First-principles data

[r²SCAN] orthorhombic In2CuSr in Cmcm: dNN(Cu–In) = 2.70 angstrom, dNN(Sr–Cu) = 3.24 angstrom
[r²SCAN] Sc12Ni6Zn in Im-3: formation energy = -0.3 eV/atom
[r²SCAN+rVV10 with HSE06 band edges] R-3m RbTmO2(10-14) on P-6m2 GaSe(0001) (remark: 4f levels left out): valence band lineup (RbTmO2 measured from GaSe) = 0.42 eV, conduction band lineup (RbTmO2 measured from GaSe) = 3.75 eV
[r²SCAN] trigonal In3AgRh2Y3 in P31m, neutral Y-on-Rh antisite (Y_Rh), periodic cell with 27 atoms: average displacement of first-nearest-neighbor atoms away from the defect site = 0.192 angstrom, displacement d_max of the most displaced host atom = 0.483 angstrom
[r²SCAN] Co2MnS4 in P4122: theoretical bandgap = 0.0 eV
[r²SCAN+rVV10] orthorhombic PtTl2Br2Cl2 in Pmm2: E(VB) − E(VB−1) = 0.41 eV
[r²SCAN] orthorhombic IrRhNiV in Pmmm, 193Ir Mössbauer spectroscopy: Ir IS vs. Ir metal = 1.14 mm/s
[r²SCAN+U] BaSr3Co4O12 in P1: modulus of rigidity = 42.8 GPa, modulus of elasticity = 110 GPa, Poisson's ratio σ = 0.29, density ρ = 5.49 g cm⁻³, incompressibility K = 86.7 GPa, A^U = 1.6
[r²SCAN] cubic Al12ZnMg16 in I-43m: shortest Al–Al bond length = 2.70 angstrom, dNN(Mg–Al) = 2.89 angstrom, dNN(Mg–Zn) = 3.00 angstrom
[r²SCAN] Nb3Co4Ga2 in P-3m1: magnetic polarization J = 0.47 T, spin polarisation P(EF) = 85 %
[r²SCAN+rVV10] monoclinic Tl6TeI2Cl2 in C2/m: number of electrons in occupied 6s states per Tl atom = 1.9, band center ε_6s − E_VBM of occupied Tl states = -4.60 eV, number of electrons in occupied 6p states per Tl atom = 1.0, number of electrons in occupied 5s states per Te atom = 1.7, band center ε_5s − E_VBM of occupied Te states = -9.99 eV, number of electrons in occupied 5p states per Te atom = 4.4
[r²SCAN] tetragonal Al4Au3Ba2Si in P-4m2: N(EF) = 0.52 per eV per atom
[r²SCAN+rVV10] Ca4BiSbI2 in P2/m: E_hull = 23 meV atom⁻¹, crystal binding energy relative to isolated atoms = 3.56 eV/atom, density ρ = 4.47 g cm⁻³, heat of formation with spin-orbit effects included = -1.403 eV/atom
[r²SCAN+U] β-CoSO4, at T = 600 K: size of cubic forces relative to harmonic forces in per cent for classical thermal motion = 18, percent of heat-carrying phonon scattering due to four-phonon processes = 22, coherences' conductivity κC as a percentage of total lattice thermal conductivity = 33
[r²SCAN] orthorhombic BiSc4SbN in Cmcm: volume = 21 A^3/atom
[r²SCAN+rVV10] tetragonal Pd3SeS2 in P42/mmc: modulus of rigidity = 17 GPa, modulus of elasticity = 47 GPa
[r²SCAN] trigonal Mo2TlKO8 in P-3m1: formation energy = -1.9 eV/atom
[r²SCAN with HSE06 band edges] interface between VSi2 and Si (110), with Ga segregation (remark: this method failed its lab check): electron barrier height = 0.72 eV, hole barrier height = 0.40 eV
[HSE] Ruddlesden-Popper SnSr2O4 in I4/mmm, missing O atom (v_O), at (0, 0, 0.16) on a 4e lattice site (remark: further charges may be stable): (0/2+) transition level above the valence band = 2.88 eV, (0/2+) transition level below the conduction band = 1.62 eV
[r²SCAN] cubic AlNiNb6 in Pm-3, (100) surface plane: surface energy σ = 2.4 J m-2
[r²SCAN] Pb0.5Ir0.5O2 in P42/mnm, random alloy: formation energy = -0.9 eV/atom
[r²SCAN] monoclinic ZrHfCa2As4 in P2/m: (ρλ)_max (worst transport axis) = 93.6 ×10⁻¹⁶ Ω m²
[r²SCAN+rVV10] rhombohedral PrTlTe2 in R-3m: C11 = 59.9 GPa, C12 = 16.3 GPa, C13 = 24.5 GPa, C33 = 51.9 GPa, C44 = 28.7 GPa, C14 = 12.8 GPa
[r²SCAN] CuCrSnS4 in P4122, (102) surface: surface energy σ = 0.7 J m-2
[HSE06 with spin–orbit coupling] Ag2MgSnS4 in P-42m, electrons: maximum power factor per unit relaxation time (PF/τ) at 300 K = 3.0 ×10¹⁰ W/(m K² s), maximum power factor per unit relaxation time (PF/τ) at 600 K = 9.8 ×10¹⁰ W/(m K² s), maximum power factor per unit relaxation time (PF/τ) at 900 K = 19 ×10¹⁰ W/(m K² s)
[r²SCAN+rVV10] triclinic Ta2Te3S in P-1: C11 = 112 GPa, C12 = 15.7 GPa, C13 = 27.5 GPa, C22 = 42.0 GPa, C23 = 20.5 GPa, C33 = 128 GPa
[HSE] hexagonal Bi3SrBa2Li3 in P63/mcm: theoretical bandgap = 1.1 eV
[EV93] monoclinic TiSrBaS4 in P21/m: electron band mass = 2.04 m_e
[Stillinger-Weber (force field)] trigonal HgZnTe2 in P3m1, -3% isotropic strain within the (11-20) plane (remark: without LO-TO splitting): ω_max(Γ) = 277 1/cm
[r²SCAN+U+rVV10 shifted to the HSE06 gap] C14H28CoN2O12 in P-1: RI (long-wavelength limit) = 1.66, high-frequency dielectric constant ε∞ = 2.75, index of refraction at 589 nm = 1.69, birefringence Δn at long wavelengths = 0.279, birefringence (λ = 589 nm) = 0.317, constringence = 28
[TM] orthorhombic IrCr3 in Immm: electronic DOS in a window of about ±0.2 eV centered on the Fermi energy = 1.081 states/eV per atom, ⟨vF⟩ = 2.936 10⁵ m/s
[r²SCAN] orthorhombic Al6Ga5La3 in Pmmn: unscreened plasma frequency = 2.78 eV, root-mean-square Fermi velocity = 4.58 ×10⁵ m/s, ρ0λ product = 32.5 ×10⁻¹⁶ Ω m², lowest plasma frequency ωp = 1.99 eV, Drude plasma energy (maximum over directions) = 3.11 eV, resistivity scaling figure of merit ρλ for the best axis = 26.0 ×10⁻¹⁶ Ω m²